Calculated properties

SnHf2SiO8 (C2/m) was studied in DFT-HSE06, where its conventional cell volume equals 267.5 Å³ and its number of formula units Z equals 2.

Within DFT-HSE06, Pt2CdSi2 (C2/m, #12) is found to have a conventional cell volume (Z = 2) of 168.3 Å³.

InGaNSb (P3m1) was studied in DFT-PBE, where its conventional cell volume equals 91.96 Å³ and its number of atoms in the cell equals 4.

Within DFT-r2SCAN, Ir2TaYSb2 (Pmn2_1, #31) is found to have a conventional cell volume of 257.9 Å³, a number of atoms in the cell of 12 and a volume per atom of 21.49 Å³.